Crystal, Symmetry, Method, ε_2 at 0.5 eV excluding the intraband (Drude) term, ε_2 at 0.75 eV excluding the intraband (Drude) term, ε_2 at 1 eV excluding the intraband (Drude) term, ε_2 at 1.25 eV excluding the intraband (Drude) term, ε_2 at 1.5 eV excluding the intraband (Drude) term, ε_2 at 2 eV excluding the intraband (Drude) term
ScGeO, P4/nmm, r2SCAN, 12, 2.2, 0.78, 0.40, 3.2, 16
La2ZnIn3, Fmmm, r2SCAN, 30, 24, 19, 25, 30, 17